Simulation summary

At the r²SCAN level, orthorhombic magnesium lead tin sulfide Mg$_{2}$PbSnS$_{4}$ [Cmmm] shows a volume of the unit cell of 353.9 Å³ and a number of atoms in the cell of 16.

At the r²SCAN level, monoclinic Cu$_{2}$ZnGeSTe$_{3}$ [Cm] shows a volume of the unit cell of 396.8 Å³, a number of atoms in the cell of 16 and a volume per atom of 24.80 Å³.

According to BEEF-vdW, orthorhombic TaNb$_{3}$V$_{4}$Al$_{4}$ intermetallic [Pmm2] has a volume of the unit cell of 188.2 Å³, a number of formula units Z of 1 and a volume per atom of 15.68 Å³.

According to HSEsol, monoclinic ordered Cs$_{0.5}$Rb$_{0.5}$SnI$_{3}$ [Pm] has a volume of the unit cell (10 atoms) of 447.1 Å³.

At the LDA level, Rb2BaCd2O4 [C2/m] shows a volume of the unit cell (Z = 2) of 357.6 Å³.

According to r²SCAN, Ti3Ni2Zn3 [P-62m] has a volume of the unit cell (Z = 1) of 114.1 Å³.

According to r²SCAN, Ca2Ni3CuGaSi [P3m1] has a volume of the unit cell of 140.1 Å³ and a number of atoms in the cell of 8.

At the MACE-MPA-0 (machine-learned potential) level, Ga3AlO6 [R3] shows a volume of the unit cell (hexagonal axes, 30 atoms) of 289.0 Å³.